We ran PBE+U on SrCa₃Fe₂O₆ (space group Cm, No. 8) and found that its volume of the unit cell (24 atoms) is 335.3 Å³.
We ran r²SCAN+rVV10 on RbK₂OsO₄ (space group I-4m2, No. 119) and found that its conventional cell volume is 287.8 Å³, its number of atoms in the cell is 16 and its volume per atom is 17.99 Å³.
We ran PET-OMat-S (machine-learned potential) on SrNaInHg (space group P4/nmm, No. 129) and found that its cell volume (Z = 2) is 241.3 Å³ and its volume per atom is 30.16 Å³.
When Al₄PN₃ (space group P-43m, No. 215) is calculated with PBE+D3, the cell volume is 102.2 Å³ and the number of atoms in the cell is 8.
When HfMo₂ (space group Fd-3m, No. 227) is calculated with B3LYP, the cell volume is 438.7 Å³, the number of formula units Z is 8 and the volume per atom is 18.28 Å³.
We ran MACE-MPA-0 (machine-learned potential) on Ba₂ZrTiO₆ (space group P4/mmm, No. 123) and found that its volume of the unit cell is 142.4 Å³, its number of atoms in the cell is 10 and its volume per atom is 14.24 Å³.
We ran r2SCAN meta-GGA on Sc5Au4Al (space group P4/mmm) and found that its unit-cell volume (Z = 1) is 194.0 Å³ and its volume per atom is 19.40 Å³.
When delta-Pd₂Al₃ is calculated with r²SCAN+rVV10, the cell volume V is 78.97 Å³, the number of formula units Z is 1 and the volume per atom is 15.79 Å³.
When Mg₂Hf₂Pt₃ (space group Cm, No. 8) is calculated with PET-MAD-S 1.6 (machine-learned potential), the cell volume (Z = 2) is 258.7 Å³.
We ran WC on Na₃Cd (space group Fm-3m, No. 225) and found that its volume of the conventional unit cell (Z = 4) is 460.0 Å³ and its volume per atom is 28.75 Å³.
We ran GGA-PBEsol on Ge₅Sn (space group P2/m, No. 10) and found that its unit cell volume is 297.5 Å³ and its number of formula units Z is 2.
We ran r2SCAN meta-GGA on C15 HfFe2 (space group Fd-3m) and found that its cell volume V is 347.5 Å³, its number of atoms in the cell is 24 and its volume per atom is 14.48 Å³.
When α-PbO2-type GeO2 (space group Pbcn) is calculated with PET-MAD-S 1.6 (machine-learned potential), the unit cell volume (Z = 4) is 109.6 Å³ and the volume per atom is 9.132 Å³.
When SnSi₇ (space group Cm, No. 8) is calculated with PET-OMAD-S (machine-learned potential), the unit cell volume is 344.9 Å³ and the number of formula units Z is 2.
When Ba2LuAuO6 (space group Fm-3m) is calculated with PET-MAD-S 1.6+D3(BJ) (machine-learned potential), the unit cell volume is 572.8 Å³ and the number of formula units Z is 4.
When Ti3Ni (space group P4/mmm) is calculated with GGA-PBEsol, the volume of the unit cell (4 atoms) is 58.78 Å³.